Simulation summary

AM05 predicts that Ni<sub>2</sub>In<sub>3</sub>Al (space group Cmmm, No. 65) has a conventional cell volume of 434.3 Å³ and a number of atoms in the cell of 24.
PBEsol gives rock-salt SnSe (space group Fm-3m) a conventional cell volume (8 atoms) of 210.8 Å³ and a volume per atom of 26.35 Å³.
r2SCAN+D3(BJ)-ATM gives V<sub>2</sub>Pd<sub>2</sub>C (space group R-3m, No. 166) a conventional cell volume (hexagonal axes, 15 atoms) of 183.9 Å³.
PBEsol predicts that CaMgAg<sub>3</sub>AuIn<sub>2</sub> (space group Cm, No. 8) has a conventional cell volume of 313.0 Å³ and a number of atoms in the cell of 16.
PBEsol predicts that TaRuRhAl (space group I-4m2, No. 119) has a conventional cell volume of 116.1 Å³ and a number of atoms in the cell of 8.
BEEF-vdW gives Pb<sub>3</sub>ZnSeTe<sub>3</sub> (space group Pm, No. 6) a conventional cell volume of 299.1 Å³ and a number of formula units Z of 1.
r²SCAN gives Co<sub>2</sub>RuIr (space group I-4m2, No. 119) a conventional cell volume of 99.84 Å³ and a number of formula units Z of 2.
PET-OMAD-S (machine-learned potential) gives Cs<sub>4</sub>IF<sub>3</sub> (space group Pm-3m, No. 221) a conventional cell volume (Z = 1) of 304.0 Å³ and a volume per atom of 38.00 Å³.
PBEsol gives ZrNiCdAl (space group P-6m2) a conventional cell volume (Z = 2) of 135.2 Å³.
r²SCAN predicts that Zr<sub>15</sub>RuSi<sub>16</sub> (space group C2, No. 5) has a conventional cell volume of 1111 Å³ and a number of formula units Z of 2.
PBEsol gives SnCSi<sub>6</sub> (space group Cm, No. 8) a conventional cell volume (16 atoms) of 296.8 Å³.
PBEsol gives ScHfTi<sub>2</sub>O<sub>4</sub> (space group P2/m, No. 10) a conventional cell volume of 81.92 Å³, a number of atoms in the cell of 8 and a volume per atom of 10.24 Å³.